Calculated properties

r2SCAN+rVV10 predicts that C6H18SSi2 (C2/c, no. 15) has an E_hull of 22 meV/atom, an E_coh per atom of 4.01 eV per atom and a mass per unit volume of 1.11 g/cm³.
r²SCAN predicts that CaNb2S4 (Pbcm, no. 57) has an E_hull of 0.0 meV/atom, an E_coh per atom of 5.50 eV per atom and a mass per unit volume of 4.19 g/cm³.
r2SCAN+U+rVV10 gives AgCl6K3Mn (R-3c, no. 167) an E_hull of 0.0 meV/atom and a mass per unit volume of 2.92 g/cm³.
r2SCAN+rVV10 predicts that InNaSe4Sn (I-4, no. 82) has an E_hull of 51 meV/atom, an E_coh per atom of 3.30 eV per atom, a mass per unit volume of 4.43 g/cm³ and a formation energy with SOC of -0.717 eV per atom.
r²SCAN predicts that RhAsS (Pmn21) has an E_hull of 33 meV/atom, an E_coh per atom of 4.47 eV per atom and a mass per unit volume of 6.90 g/cm³. When RhAsS (pyrite-type derivative) is measured, the density is 7.22 g/cm³ (298 K, X-ray density).
r2SCAN+rVV10 predicts that LiGaPaBr6 (P-31c) has an E_hull of 43 meV/atom, an E_coh per atom of 3.70 eV per atom, a mass per unit volume of 4.57 g/cm³ and a formation energy with SOC of -1.427 eV per atom.
r2SCAN+U gives Fr4Np3Si4O17 (C2/m) an E_hull of 0.0 meV/atom and a mass per unit volume of 6.55 g/cm³.
r2SCAN+U gives Li4MnTaO6 (C2) an E_hull of 32 meV/atom, a mass per unit volume of 5.40 g/cm³ and a formation energy with SOC of -2.549 eV per atom.
r2SCAN+rVV10 predicts that Cl4InY (C2/c, no. 15) has an E_hull of 25 meV/atom, an E_coh per atom of 4.17 eV per atom and a mass per unit volume of 3.30 g/cm³.
r2SCAN+U gives Np3O12PbTl2 (C2/m, no. 12) an E_hull of 115 meV/atom and a mass per unit volume of 8.17 g/cm³.
r2SCAN+U+rVV10 predicts that CeCl8MnNa2 (P2/m, no. 10) has an E_hull of 37 meV/atom and a mass per unit volume of 2.81 g/cm³.
r²SCAN predicts that Ga4O8Ti (C2/m, no. 12) has an E_hull of 5 meV/atom, an E_coh per atom of 5.35 eV per atom and a mass per unit volume of 5.21 g/cm³.
r²SCAN gives Ba2HoO6Ta (Fm-3m, no. 225) (remark: 4f levels left out) an E_hull of 0.0 meV/atom, a mass per unit volume of 7.92 g/cm³ and a formation energy with SOC of -3.486 eV per atom.
r2SCAN+rVV10 gives Br4CsMgRb (P21/m, no. 11) an E_hull of 31 meV/atom, an E_coh per atom of 3.23 eV per atom and a mass per unit volume of 3.65 g/cm³.
r²SCAN predicts that O19Si8Tl2Zn2 (C2, no. 5) has an E_hull of 4 meV/atom, an E_coh per atom of 5.82 eV per atom, a mass per unit volume of 4.20 g/cm³ and a formation energy with SOC of -2.631 eV per atom.
r2SCAN+U predicts that Cr2MnNiO6 (R3, no. 146) has an E_hull of 9 meV/atom and a mass per unit volume of 5.41 g/cm³.